HSE06 gives AgBC4N4 (P-43m) (+2.25% uniaxial strain along [111]) a calculated min. direct gap of 6.079 eV.
HSE06 predicts that HfZr3Co4Fe4In4 (P-43m) has a calculated min. direct gap of 0.829 eV and a m<sub>h</sub>* (harmonic average over directions) of 0.310 m0.
LDA predicts that LiScPb<sub>2</sub>O<sub>6</sub> (R3) has a calculated min. direct gap of 1.269 eV.
LDA gives hexagonal diamond Si (P6<sub>3</sub>/mmc) (+2% biaxial strain parallel to (11-20), zero out-of-plane strain) a calculated min. direct gap of 0.864 eV. Measurements on unstrained Si (phase not stated) find a smallest direct gap of 3.4 eV (4 K).
r²SCAN+D3(BJ) predicts that a sheet of AlSCl (P3m1) (2 layers) has a calculated min. direct gap of 2.965 eV.
r²SCAN+rVV10 predicts that HfTi<sub>2</sub>SiC<sub>4</sub>(11-20) surface (P3m1) (6.7 Å slab) has a calculated min. direct gap of 1.036 eV.
HSE06 gives Rb<sub>2</sub>ScO<sub>6</sub>Cl (Fm-3m) a calculated min. direct gap of 2.206 eV.
HSE06 gives Cd<sub>2</sub>HgS<sub>2</sub>Te (P3m1) a calculated min. direct gap of 0.312 eV.